Computed values

[AM05] VCoSi in F-43m: unit cell volume = 153.4 Å³, number of formula units Z = 4
[PBE] berlinite AlPO4 in P3121: cell volume V = 247.8 Å³, number of formula units Z = 3
[SevenNet-l3i5 (machine-learned potential)] TiTa7 in P4/mmm, tetragonal: unit-cell volume = 145.0 Å³, number of atoms in the cell = 8, volume per atom = 18.12 Å³
[PET-OMat-S+D3(BJ) (machine-learned potential)] SO6I2 in C2/c, monoclinic: unit cell volume (Z = 4) = 597.0 Å³
[r2SCAN+U+rVV10] Cr2OF5 in C2, monoclinic: conventional cell volume = 175.4 Å³, number of formula units Z = 2
[PBEsol] Zn2SnSiP4 in C2, monoclinic: unit cell volume = 327.2 Å³, number of formula units Z = 2
[r2SCAN+rVV10] La2CoC in Immm: unit cell volume = 194.3 Å³, number of formula units Z = 2
[r2SCAN+D4] 3R-tungsten(IV) sulfide: unit cell volume (hexagonal axes) = 164.1 Å³, number of atoms in the cell = 9
[SCC-DFTB (tight binding)] type-VIII clathrate elemental silicon: unit cell volume (46 atoms) = 1028 Å³, volume per atom = 22.35 Å³
[HSE06] CaIn2CdCl6 in R3, rhombohedral: unit cell volume (hexagonal axes, Z = 3) = 885.6 Å³
[r2SCAN] bixbyite-type dithallium trioxide: volume of the unit cell = 1192 Å³, number of formula units Z = 16
[r2SCAN] Pb2Mg2S3Se in Pmm2, orthorhombic: unit cell volume = 236.3 Å³, number of formula units Z = 1